Simulation summary

1. rhombohedral Cs₃Pm₃NpS₈ (R3̄m, #166): r2SCAN+rVV10 (remark: 4f levels left out) energy above the convex hull 17 meV per atom, ρ_calc 4.60 g/cm3, net magnetic moment excluding 4f moments 0.00 μB per formula unit, formation energy per atom including spin-orbit coupling -2.073 eV/atom
2. monoclinic Li₃NpHf₂S₆ (C2/m, #12): r²SCAN NN Li–S separation 2.54 Å, NN Hf–S separation 2.59 Å, NN Np–S separation 2.76 Å